Computed values

Q: What does r²SCAN with HSE06 band edges give for the Ag–InGaP2(110) interface (remark: this method failed a lab check: a barrier's change between two contacts on one III–V crystal; this method failed a lab check: a barrier's change between two nitrides or other such compounds on Si or Ge)?
A: The barrier height Φ_Bn is 1.10 eV and the barrier height Φ_Bp is 0.63 eV.

Task: estimate the r2SCAN meta-GGA result for the (0001) surface plane of Mg2NbRh3 (P-3m1) (Rh-terminated, with Mg beneath).
Answer: workfunction 4.32 eV

Task: estimate the r2SCAN meta-GGA result for VTe4O12 (P1).
Answer: ∂E_g/∂p 11.0 meV/GPa, calculated volumetric deformation potential of the energy gap -0.62 eV, calculated slope of the minimum direct gap vs. ln(V/V_0) -0.84 eV, d ln μ/d ln V of the magnetic moment μ 0.07 and K 56.9 GPa

Q: What does HSE06+SOC give for holes in the valence band of AlTi4N3 MAX phase?
A: The thermoelectric power (TEP) at 300 K with doping of 1e+20 per cubic centimetre is 6 uV/K.

Task: estimate the SG4 result for C12H14N4O6Zn (P-1) (at 1 GPa).
Answer: electron effective mass m* 1.71 m0

Task: estimate the r²SCAN with HSE06 band edges result for Ba_Cu in BaCu6Ge2S8 (Pbcm) (site 8e at 0.44 0.59 0.55, in the growth that favours it most).
Answer: formation energy at the VBM for charge state +1 0.56 eV, formation energy at the VBM for charge state 0 2.30 eV and formation energy at the VBM for charge state -1 3.82 eV

Task: estimate the r2SCAN meta-GGA result for IrPd2Al2 (Cmmm).
Answer: ε′(633 nm) -2.0 and optical dielectric constant (imaginary part, 633 nm) 16

Task: estimate the r²SCAN+rVV10 result for the (11-1) surface plane of thallium(III) selenide (C2/c) (Tl-terminated, with Tl and Se beneath, from the bulk band edges).
Answer: surface electron affinity χ 3.60 eV

Q: What does HSE06 hybrid DFT give for barium hexafluoronickelate(IV) (R-3m)?
A: The calculated band gap is 4.32 eV.

Q: What does HISS give for Ca2Rh (Pnma)?
A: The V/N is 25.6 Å3/atom.

Q: What does r²SCAN with HSE06 band edges give for interstitial Ca in CaAs2O6 (P-31m) (in the growth that favours it most) (remark: further charges may be stable)?
A: The E_form (E_F at midgap) is 3.18 eV.

Q: What does r²SCAN+SOC give for CoNi2Rh (I4/mmm)?
A: The orbital moment per Co atom (M ∥ c) is 0.092 μ_B, the orbital moment per Ni atom (M ∥ c) is 0.055 μ_B, the Co orbital moment for magnetization along the a axis is 0.075 μ_B and the Ni orbital moment for magnetization along the a axis is 0.044 μ_B.